First-principles data

Task: estimate the DFT-r2SCAN result for BrN$_{2}$Sr$_{2}$ (C2/c).
Answer: mean electron mass 0.98 m_e

Task: estimate the DFT-r2SCAN result for CoIn$_{2}$Sn (Cmcm).
Answer: states at the Fermi level per eV per atom of its element (Co 3d) 0.54, states at the Fermi level per eV per atom of its element (In 5s) 0.056, states at the Fermi level per eV per atom of its element (In 5p) 0.24, states at the Fermi level per eV per atom of its element (Sn 5s) 0.028 and states at the Fermi level per eV per atom of its element (Sn 5p) 0.22

Task: estimate the DFT-r2SCAN result for ordered Ba$_{0.75}$Ca$_{0.25}$Zn$_{2}$ (P3m1).
Answer: states at the Fermi level 0.50 per eV per atom

Task: estimate the DFT-r2SCAN result for Al$_{4}$Ge$_{2}$RuY$_{2}$ (I4/mmm).
Answer: phonon-limited resistivity at 300 K 36.0 μΩ cm

Q: What does DFT-r2SCAN give for Ge$_{4}$LaPd$_{2}$Sr (Amm2)?
A: The quadrupole coupling size (La) is 22.6 MHz and the highest NQR line (La) is 4.54 MHz.

Task: estimate the DFT-r2SCAN result for AsMgPd (P4/nmm).
Answer: unscreened plasma energy of free electrons 4.38 eV, least unscreened plasma energy over polarisations 4.26 eV, lowest plasmon 15.78 eV, sunlight absorbed by an opaque piece 51 %, daylight through a 10 nm film 67 % and width of hyperbolic range 0.00 eV

Task: estimate the DFT-r2SCAN result for Mg$_{2}$Ni$_{9}$V (P4/mmm).
Answer: nearest neighbours (Ni–Ni) 2.45 Å, nearest neighbours (V–Ni) 2.45 Å and nearest neighbours (Mg–Ni) 2.52 Å

Q: What does DFT-r2SCAN give for As$_{3}$RbSc$_{4}$Te$_{2}$ (R-3m)?
A: The surface energy of the lowest termination of the easiest face is 0.47 J/m² and the work function of the lowest termination of the easiest face is 1.47 eV.